| crystal | space group | system | functional | result |
|---|---|---|---|---|
| tetragonal LiCu2InS4 | I-4, #82 | - | r²SCAN+rVV10 | lowest of the three principal plasma energies 2.62 eV; second-highest principal plasma energy divided by the highest 0.78; integrated solar absorptance A_sol of an optically flat surface 63 %; light transmittance τ_v of a layer of thickness 200 nm under daylight illumination 16 %; negative of the ratio of the real to the imaginary part of the permittivity at 555 nm 0.00; reflectance at 555 nm 8 % |
| rhombohedral Rb10Ag3O4 | R-3m, #166 | - | r²SCAN+rVV10 | lowest of the three principal plasma energies 0.31 eV; second-highest principal plasma energy divided by the highest 1; integrated solar absorptance A_sol of an optically flat surface 59 %; light transmittance τ_v of a layer of thickness 10 nm under daylight illumination 92 %; negative of the ratio of the real to the imaginary part of the permittivity at 633 nm 0.08; reflectance at 633 nm 29 % |
| monoclinic C20H56Br | C2, #5 | wavelength: 633, thickness: 10 | DFT (r2SCAN) | lowest of the three principal plasma energies 0.00 eV; second-highest principal plasma energy divided by the highest 0.55; spectral width of the transparent region above the lowest plasmon frequency 7.80 eV; reflectance at 633 nm 18 %; negative of the ratio of the real to the imaginary part of the permittivity at 633 nm 0.00; L* 36 |
| YHfN2 | Fd-3m | - | DFT (r2SCAN) | lowest of the three principal plasma energies 5.75 eV; second-highest principal plasma energy divided by the highest 1; integrated solar absorptance A_sol of an optically flat surface 26 %; light transmittance τ_v of a layer of thickness 10 nm under daylight illumination 89 %; negative of the ratio of the real to the imaginary part of the permittivity at 633 nm 5.57; reflectance at 633 nm 88 % |
| Nb2ON2F | I4/mmm | - | DFT (r2SCAN) | lowest of the three principal plasma energies 2.97 eV; second-highest principal plasma energy divided by the highest 1; integrated solar absorptance A_sol of an optically flat surface 56 %; light transmittance τ_v of a layer of thickness 10 nm under daylight illumination 73 %; negative of the ratio of the real to the imaginary part of the permittivity at 633 nm 0.00; reflectance at 633 nm 10 % |
| tetragonal Sr4InO5 | I4, #79 | - | r²SCAN+rVV10 | lowest of the three principal plasma energies 0.63 eV; second-highest principal plasma energy divided by the highest 0.21; integrated solar absorptance A_sol of an optically flat surface 79 %; light transmittance τ_v of a layer of thickness 10 nm under daylight illumination 94 %; negative of the ratio of the real to the imaginary part of the permittivity at 633 nm 0.00; reflectance at 633 nm 11 % |
| rhombohedral La4In3 | R-3, #148 | wavelength: 350, thickness: 10 | DFT (PBEsol) | lowest of the three principal plasma energies 1.56 eV; second-highest principal plasma energy divided by the highest 0.83; reflectance at 350 nm 48 %; negative of the ratio of the real to the imaginary part of the permittivity at 350 nm 0.40; L* 84; colour coordinate a* 0.00 |
| cubic Li16Cu32GaGe3Si12 | Im-3m, #229 | wavelength: 633, thickness: 10 | DFT (PBEsol) | lowest of the three principal plasma energies 5.99 eV; second-highest principal plasma energy divided by the highest 1; spectral width of the transparent region above the lowest plasmon frequency 0.00 eV; reflectance at 633 nm 43 %; negative of the ratio of the real to the imaginary part of the permittivity at 633 nm 0.73; L* 60 |